Simulation summary

Bi₂TeSeCl₂ in P3m1
functional: r2SCAN+SOC
valence spin splitting: 100 meV
conduction spin splitting: 180 meV
conduction spin splitting coefficient α: 1.8 eV Å

Fr₂KScI₆ in Fm3̄m
functional: r2SCAN+SOC
valence spin splitting: 0.00 meV
valence spin splitting coefficient α: 0.00 eV Å
conduction spin splitting: 0.00 meV
conduction spin splitting coefficient α: 0.00 eV Å

P in C2/m
functional: r2SCAN+SOC
valence spin splitting: 0.00 meV
valence spin splitting coefficient α: 0.00 eV Å
conduction spin splitting: 0.00 meV
conduction spin splitting coefficient α: 0.00 eV Å

Ag₂CdGeCl₆ in R3
functional: r2SCAN+SOC
valence spin splitting: 0.00 meV
valence spin splitting coefficient α: 0.08 eV Å
conduction spin splitting: 0.00 meV

LaAg₂InF₈ in P2/m
functional: r2SCAN+SOC
valence spin splitting: 0.00 meV
valence spin splitting coefficient α: 0.00 eV Å
conduction spin splitting: 0.00 meV
conduction spin splitting coefficient α: 0.00 eV Å

HgPdP₂O₇ in C2/c
functional: r2SCAN+SOC
valence spin splitting: 0.00 meV
valence spin splitting coefficient α: 0.00 eV Å
conduction spin splitting: 0.00 meV
conduction spin splitting coefficient α: 0.00 eV Å

KNaTiO₃ in C2/c
functional: r2SCAN+SOC
valence spin splitting: 0.00 meV
valence spin splitting coefficient α: 0.00 eV Å
conduction spin splitting: 0.00 meV
conduction spin splitting coefficient α: 0.00 eV Å

C₁₄H₁₂O₅S in P1̄
functional: r2SCAN+SOC
valence spin splitting: 0.00 meV
valence spin splitting coefficient α: 0.00 eV Å
conduction spin splitting: 0.00 meV
conduction spin splitting coefficient α: 0.00 eV Å

K₂AcReN₄ in I4̄
functional: r2SCAN+SOC
valence spin splitting: 0.00 meV
conduction spin splitting: 4 meV
conduction spin splitting coefficient α: 0.15 eV Å

Sr₅Sb₂O₂ in Ima2
functional: r2SCAN+SOC
valence spin splitting: 11 meV
valence spin splitting coefficient α: 0.45 eV Å
conduction spin splitting: 0.00 meV

Ba2AsF7 in C2/c
functional: r2SCAN+SOC
valence spin splitting: 0.00 meV
valence spin splitting coefficient α: 0.00 eV Å
conduction spin splitting: 0.00 meV
conduction spin splitting coefficient α: 0.00 eV Å

FrCu(SO4)2 in P-1
functional: r2SCAN+SOC
valence spin splitting: 0.00 meV
valence spin splitting coefficient α: 0.00 eV Å
conduction spin splitting: 0.00 meV
conduction spin splitting coefficient α: 0.00 eV Å

RbAl(NH₂)₄ in P4/n
functional: r2SCAN+SOC
valence spin splitting: 0.00 meV
valence spin splitting coefficient α: 0.00 eV Å
conduction spin splitting: 0.00 meV
conduction spin splitting coefficient α: 0.00 eV Å

MgZn₃O₄ in Cm
functional: r2SCAN+SOC
valence spin splitting: 0.00 meV
conduction spin splitting: 0.00 meV

Ga₂S₃ in Cmc2₁
functional: r2SCAN+SOC
valence spin splitting: 10 meV
conduction spin splitting: 0.00 meV

Cs₃Bi₂F₉ in P321
functional: r2SCAN+SOC
valence spin splitting: 0.00 meV
valence spin splitting coefficient α: 0.06 eV Å
conduction spin splitting: 27 meV
conduction spin splitting coefficient α: 0.22 eV Å

AgMgBr3 in P-31m
functional: r2SCAN+SOC
valence spin splitting: 0.00 meV
valence spin splitting coefficient α: 0.00 eV Å
conduction spin splitting: 0.00 meV
conduction spin splitting coefficient α: 0.00 eV Å

Sr₂GeTe₂S₂ in P2₁/m
functional: r2SCAN+SOC
valence spin splitting: 0.00 meV
valence spin splitting coefficient α: 0.00 eV Å
conduction spin splitting: 0.00 meV
conduction spin splitting coefficient α: 0.00 eV Å

LiZnAsS₄ in I4̄
functional: r2SCAN+SOC
valence spin splitting: 0.00 meV
conduction spin splitting: 0.00 meV

Na₂LaAcTe₄ in P2/m
functional: r2SCAN+SOC
valence spin splitting: 0.00 meV
valence spin splitting coefficient α: 0.00 eV Å
conduction spin splitting: 0.00 meV
conduction spin splitting coefficient α: 0.00 eV Å

RbTlPbF4 in I4mm
functional: r2SCAN+SOC
valence spin splitting: 13 meV
valence spin splitting coefficient α: 0.19 eV Å
conduction spin splitting: 56 meV

Li₂O in P4₂/mnm
functional: r2SCAN+SOC
valence spin splitting: 0.00 meV
valence spin splitting coefficient α: 0.00 eV Å
conduction spin splitting: 0.00 meV
conduction spin splitting coefficient α: 0.00 eV Å

RaSi₇P₁₀ in P1
functional: r2SCAN+SOC
valence spin splitting: 2 meV
valence spin splitting coefficient α: 0.08 eV Å
conduction spin splitting: 0.00 meV

YZnInTe3 in Pnma
functional: r2SCAN+SOC
valence spin splitting: 0.00 meV
valence spin splitting coefficient α: 0.00 eV Å
conduction spin splitting: 0.00 meV
conduction spin splitting coefficient α: 0.00 eV Å